Computed values

BrLuO [P4/nmm] / r²SCAN+rVV10 / bulk over shear modulus: 1.46 / longitudinal sound speed: 3.27 km/s / transverse sound speed: 1.96 km/s / mean sound speed: 2.17 km/s / Debye temperature: 240 K / minimum lattice thermal conductivity: 0.55 W/(m K)
Cr4C3N [P-6m2] / r²SCAN / formation energy: -0.11 eV/atom
AlAs2B4Sb3 [Imm2] / r²SCAN / lowest optical phonon at the zone centre (negative if imaginary): 60.10 cm⁻¹
Pd2AgSn [Fm-3m] / r²SCAN / interband ε2 (0.5 eV): 25 / interband ε2 (0.75 eV): 6.6 / interband ε2 (1 eV): 2.9 / interband ε2 (1.25 eV): 1.7 / interband ε2 (1.5 eV): 1.2 / interband ε2 (2 eV): 4.5